Simulation summary

compound, space group, case, functional, remark, result
cubic Mo₂Fe₃Si(111) surface, P4₃32, -, DFT (r2SCAN), -, surface energy σ 2.76 J m-2
Lu6TeS12, R-3, -, SOGGA, doubtful, density of states N(E) averaged over approximately EF ± 0.4 eV 0.268 states/eV per atom
hexagonal SrCu₃S₃, P6₃/m, -, DFT (r2SCAN), -, volume-specific absorption cross-section σ_abs/V of a small sphere in H₂O (400–700 nm) 3.0 μm²/μm³; volume-specific absorption cross-section σ_abs/V of a small sphere in H₂O (700–1350 nm) 18 μm²/μm³
triclinic Cs₂Li₂TiO₄, P1̄, p-type transport, HSE06 + SOC, "The holes are so heavy that they may hop rather than move in bands, which the calculation assumes", (PF/τ)_max (300 K) 7.6 ×10¹⁰ W/(m K² s); (PF/τ)_max (600 K) 9.6 ×10¹⁰ W/(m K² s); (PF/τ)_max (900 K) 10 ×10¹⁰ W/(m K² s)